Simulation summary

Task: estimate the r²SCAN result for Mg1 Rh5 Sc4 [P4/mmm, no. 123].
Answer: G 66.9 GPa, elastic modulus (E) 174 GPa, Poisson's ratio ν 0.30, ρ_calc 7.38 g/cm³, bulk modulus −V(∂P/∂V) 144 GPa and elastic anisotropy index Aᵁ 0.07

Task: estimate the r2SCAN+rVV10 result for Bi2MgTe4 [R-3m] (at 300 K).
Answer: lattice contribution to the thermal conductivity parallel to a 1.9 W/(m K), b-direction phonon thermal conductivity kph 1.9 W/(m K) and κL,c 0.62 W/(m K)

Task: estimate the r²SCAN result for Rh6 Sc1 Si4 [P6̄m2, no. 187].
Answer: ρλ along the worst axis 24.0 ×10⁻¹⁶ Ω m²

Task: estimate the r²SCAN result for Ag1 Ca2 Ge4 Mn3 [C222, no. 21].
Answer: ρ_calc 5.442 g/cm³, average nearest-neighbor distance 2.679 Å, a 5.987 Å, cell length b 10.95 Å, lattice parameter c 5.992 Å and mean separation ⟨d⟩ between silver and its 4 closest neighbors 2.648 Å